## LaTc$_{2}$Al$_{2}$B (P4/mmm)
r²SCAN results
saturation magnetisation μ_0M_s: 0.025 T
spin polarization at the Fermi level: -2 %

## Cr$_{2}$S$_{3}$ (R$\bar{3}$c)
r²SCAN results
saturation magnetisation μ_0M_s: 0.82 T

## MnFeSi (P-62m)
r²SCAN results
saturation magnetisation μ_0M_s: 1.60 T
spin polarization at the Fermi level: -55 %

## Ba$_{4}$LaSn$_{3}$O$_{12}$ (Im$\bar{3}$m)
r²SCAN results
saturation magnetisation μ_0M_s: 0.037 T
spin polarization at the Fermi level: -96 %

## Fr3Zn2F8 (R-3m)
r²SCAN results
saturation magnetisation μ_0M_s: 0.042 T
spin polarization at the Fermi level: -99 %

## UTi2O6 (C2/m)
r2SCAN+U results
saturation magnetisation μ_0M_s: 0.21 T

## ordered Ba$_{0.1}$Sr$_{0.6}$Ca$_{0.3}$ (P$\bar{1}$)
r²SCAN results
saturation magnetisation μ_0M_s: 0.008 T
spin polarization at the Fermi level: -2 %

## V$_{8}$Cr$_{2}$Mn (C2/m)
r²SCAN results
saturation magnetisation μ_0M_s: 0.16 T
spin polarization at the Fermi level: 0.0 %